K2ZnS2 (space group Ibam) was studied in r2SCAN, harmonic, where its ratio of the lowest phonon gap's upper edge to its lower (1 if there is no gap) by r2SCAN equals 1.2, its zero-point energy by r2SCAN equals 28.8 meV per atom and its vibrational entropy at 298 K by r2SCAN equals 180.0 J/(mol K).
Within r2SCAN, harmonic, Fe3Si2O8 (space group P21/c) is found to have a ratio of the lowest phonon gap's upper edge to its lower (1 if there is no gap) by r2SCAN of 1.33, a zero-point energy by r2SCAN of 80.1 meV per atom and a vibrational entropy at 298 K by r2SCAN of 209 J/(mol K).
ZrNiSi2 (space group Cmcm) was studied in r2SCAN, harmonic, where its ratio of the lowest phonon gap's upper edge to its lower (1 if there is no gap) by r2SCAN equals 1.15, its zero-point energy by r2SCAN equals 48.5 meV per atom and its vibrational entropy at 298 K by r2SCAN equals 95.6 J/(mol K).
Within r2SCAN, harmonic, BaSnAs2 (space group I4/mcm) is found to have a ratio of the lowest phonon gap's upper edge to its lower (1 if there is no gap) by r2SCAN of 1.1, a zero-point energy by r2SCAN of 22.6 meV per atom and a vibrational entropy at 298 K by r2SCAN of 166.4 J/(mol K).